- Zn2AuZr (space group P4/mmm, no. 123): PBEsol volume of the conventional unit cell 67.42 Å³, number of formula units Z 1, volume per atom 16.86 Å³
- SrRa2I6 (space group Immm, no. 71): r²SCAN+rVV10 volume of the conventional unit cell (18 atoms) 849.4 Å³, volume per atom 47.19 Å³